Calculated properties

## Al3InN4 (C2/m)
PBEsol results
conventional cell volume (16 atoms): 152.7 Å³
volume per atom: 9.546 Å³

## hafnium rhodium arsenide HfRh7As2 (I4/mmm, no. 139)
r2SCAN results
cell volume V (Z = 2): 305.4 Å³

## Cu2STe (I-42d, no. 122)
r2SCAN results
unit-cell volume: 331.8 Å³
number of formula units Z: 4

## LiN3 (C2/m)
r2SCAN+D4 results
unit-cell volume (Z = 2): 84.24 Å³

## B7O9F3 (R3, no. 146)
PBE results
unit cell volume (hexagonal axes): 1575 Å³
number of atoms in the cell: 57

## α-Zn3P2
MS2 results
volume of the conventional unit cell (Z = 8): 722.0 Å³

## tungsten chromium boride WCrB2 (I41md, no. 109)
PBEsol results
unit cell volume (Z = 4): 148.2 Å³

## Ca3NF3 (P21/m, no. 11)
r2SCAN+D3(BJ)-ATM results
cell volume: 209.4 Å³
number of formula units Z: 2